Simulation summary

Q: What does r²SCAN with HSE06's shift give for ZnO–In2O3–MgO glass (73.6 mol% ZnO, 14.9 mol% In2O3, 11.5 mol% MgO) (remark: a learned potential made the glass)?
A: The n(633 nm) is 2.100.